Calculated properties

formula; space group; case; method; remark; specific surface energy [J m-2]
ZrNiSi2; Cmcm; (110) surface, no spin; r²SCAN; -; 1.8
tetragonal Zr2BeSi2As2(111) surface; P-4m2; -; PBEsol; -; 1.5
tetragonal Nb2V5MnSiB4(001) surface; I4cm; no spin; r²SCAN; -; 2.8
MnFe3PtNi3; Imm2; (100) surface, 8.9 Å film; MACE-MPA-0 (machine-learned potential); -; 2.3
monoclinic Ga20Sn5O39Te(010) surface; Cm; -; r²SCAN; -; 1.6
hexagonal GdPt2Zn3(11-21) surface; P6/mmm; -; r²SCAN; -; 1.4
LiLa2SbO6; P21/c; (011) surface; r²SCAN; -; 1.0
orthorhombic ordered W0.5Mo0.5O3(010) surface; Amm2; -; r²SCAN; -; 0.6
rhombohedral BiMgO3(2-1-13) surface; R3; -; r²SCAN; may be polar; 0.7
orthorhombic V11Cr(010) surface; Cmmm; 6.3 Å film; SevenNet-l3i5 (machine-learned potential); -; 2.6
KBiRe2O6; Pmn21; (211) surface; r2SCAN+rVV10; may be polar; 1.1
LaYTe3; Cmcm; (001) surface, ending in half a plane of LaTe over Te; r2SCAN+rVV10; -; 0.7